Computed values

DD-RSH-CAM gives V_N in CdCON2H4Cl2 (P-1, no. 2) (remark: further charges may be stable) a transition level above valence band (+1/0) of 5.89 eV and a transition level below conduction band (+1/0) of 1.47 eV.

r2SCAN with HSE06 band edges gives As on Si's site in NaSi (C2/c) (site 8f at 0.06 0.2 0.69) a transition level above valence band (+1/0) of 0.97 eV and a transition level below conduction band (+1/0) of 0.71 eV.

r2SCAN with HSE06 band edges gives Sn_i in barium hexafluorostannate (R-3, no. 148) (remark: further charges may be stable) a transition level above valence band (+4/+2) of 3.28 eV, a transition level below conduction band (+4/+2) of 4.57 eV, a transition level above valence band (+2/0) of 5.20 eV and a transition level below conduction band (+2/0) of 2.65 eV.

r2SCAN with HSE06 band edges gives Bi_Ga in Ca2BiGaO6 (P21/c, no. 14) (remark: further charges may be stable) a transition level above valence band (+2/+1) of 2.43 eV, a transition level above valence band (+1/0) of 2.54 eV and a transition level below conduction band (+1/0) of 0.20 eV.

DFT-HSE06 predicts that C on As's site in luzonite Ga3AlAs4 (P-43m) has a transition level above valence band (0/-1) of 0.04 eV and a transition level below conduction band (0/-1) of 1.62 eV.

DFT-HSE06 gives interstitial H in BaLa2In2O7 (P42/mnm) a transition level above valence band (+1/-1) of 2.90 eV and a transition level below conduction band (+1/-1) of 1.18 eV.

r2SCAN with HSE06 band edges gives Al_Mg in ordered Mg0.75Zn0.25O (Pm-3m, no. 221) a transition level above valence band (+1/0) of 4.17 eV and a transition level below conduction band (+1/0) of 0.03 eV.

r2SCAN with HSE06 band edges predicts that Sr_Ga in Sr3Ga2P4 (C2/c, no. 15) has a transition level above valence band (+1/-1) of 0.47 eV and a transition level below conduction band (+1/-1) of 1.30 eV.

DFT-HSE06 predicts that Mn_In in a-In–O (40 at.% In and 60 at.% O) (average over sites) (remark: this method failed its lab check; a learned potential made the glass) has a transition level above valence band (+1/0) of 1.50 eV and a transition level below conduction band (+1/0) of 0.62 eV.

r2SCAN with HSE06 band edges gives Mg_Al in ordered Ga0.5Al0.5P (R3m, no. 160) a transition level above valence band (0/-1) of 0.07 eV and a transition level below conduction band (0/-1) of 2.19 eV.

DFT-HSE06 predicts that Ag_Ni in AgNiSbS3 (P212121, no. 19) has a transition level above valence band (+1/0) of 0.30 eV, a transition level below conduction band (+1/0) of 1.43 eV, a transition level above valence band (0/-1) of 0.84 eV and a transition level below conduction band (0/-1) of 0.89 eV.

r2SCAN with HSE06 band edges predicts that H_i in Mg3WO6 (R-3, no. 148) has a transition level above valence band (+1/0) of 3.64 eV and a transition level below conduction band (+1/0) of 1.17 eV.

PBE0 gives C_O–Si_Al in corundum (aluminium oxide) a transition level above valence band (+3/+2) of 2.64 eV, a transition level above valence band (+2/+1) of 2.83 eV, a transition level above valence band (+1/0) of 3.47 eV, a transition level above valence band (0/-1) of 5.16 eV and a transition level above valence band (-1/-3) of 7.94 eV.

r2SCAN with HSE06 band edges predicts that Ta_i in diamond cubic elemental silicon has a transition level above valence band (+2/+1) of 0.26 eV, a transition level below conduction band (+2/+1) of 0.88 eV, a transition level above valence band (+1/0) of 0.63 eV, a transition level below conduction band (+1/0) of 0.51 eV, a transition level above valence band (0/-1) of 1.02 eV and a transition level below conduction band (0/-1) of 0.12 eV. As measured, Si (Fd-3m) has a defect level above the valence band of 0.19 eV (single crystal, for Ta, double donor, interstitial Ta, DLTS), a defect level below the conduction band of 0.58 eV (for Ta, donor, probably interstitial), a defect level below the conduction band of 0.58 eV (for Ta, donor, interstitial) and a defect level below the conduction band of 0.22 eV (for Ta, acceptor, probably interstitial).

DD-RSH-CAM gives V_S in barium hexathiodiphosphate(IV) (P21/c, no. 14) (Wyck. 4e, frac. coords [0.31, 0.53, 0.25]) a transition level above valence band (+2/+1) of 0.73 eV, a transition level below conduction band (+2/+1) of 4.35 eV, a transition level above valence band (+1/0) of 1.24 eV and a transition level below conduction band (+1/0) of 3.83 eV.

DFT-HSE06 predicts that Se_i in lanthanum fluoroselenide (P63/mmc, no. 194) has a transition level above valence band (+2/0) of 0.57 eV and a transition level below conduction band (+2/0) of 2.06 eV.

DFT-HSE06 predicts that V_Mo–H_i in 2H-molybdenum(IV) sulfide has a transition level above valence band (0/-1) of 0.37 eV, a transition level below conduction band (0/-1) of 1.07 eV, a transition level above valence band (-1/-2) of 0.92 eV and a transition level below conduction band (-1/-2) of 0.51 eV.

DFT-HSE06 predicts that Mn on Ti's site in Ti3O3N2 (Cm) (site 2a at 0.73 0 0.89) has a transition level above valence band (+3/+2) of 0.11 eV, a transition level below conduction band (+3/+2) of 2.86 eV, a transition level above valence band (+2/+1) of 0.44 eV, a transition level below conduction band (+2/+1) of 2.54 eV, a transition level above valence band (+1/0) of 0.94 eV and a transition level below conduction band (+1/0) of 2.04 eV.

DFT-HSE06 predicts that Al_Pb in PbTi2O6 (C2/m, no. 12) has a transition level above valence band (+3/-1) of 1.53 eV and a transition level below conduction band (+3/-1) of 0.70 eV.

DFT-HSE06 gives K_i in a-Ge–O (33.3 at.% Ge and 66.7 at.% O) (average over sites) (remark: this method failed its lab check; a learned potential made the glass; only 3 of 6 sites gave a value; the carrier often lies away from the defect) a transition level above valence band (+1/0) of 5.15 eV and a transition level below conduction band (+1/0) of 0.06 eV.

DFT-HSE06 gives V_In–V_O in indium gallium zinc oxide (P2/m, no. 10) (alloy in an ordered configuration) (remark: the host may rearrange around v_In–v_O(+2); a lower state of v_In–v_O(+2) may be missing) a transition level above valence band (+2/0) of 0.83 eV and a transition level below conduction band (+2/0) of 2.15 eV.

DFT-HSE06 predicts that P on S's site in Ba3ThSe5S2 (Imm2) has a transition level above valence band (+3/+1) of 0.41 eV, a transition level below conduction band (+3/+1) of 2.07 eV, a transition level above valence band (+1/0) of 0.92 eV, a transition level below conduction band (+1/0) of 1.57 eV, a transition level above valence band (0/-1) of 1.21 eV and a transition level below conduction band (0/-1) of 1.27 eV.

DD-RSH-CAM predicts that H_i in dibarium germanate (P21/c, no. 14) has a transition level above valence band (+1/-1) of 5.47 eV and a transition level below conduction band (+1/-1) of 2.09 eV.

DD-RSH-CAM predicts that V_Te in Ga2GeTe (I-42d, no. 122) has a transition level above valence band (+2/0) of 0.25 eV and a transition level below conduction band (+2/0) of 1.01 eV.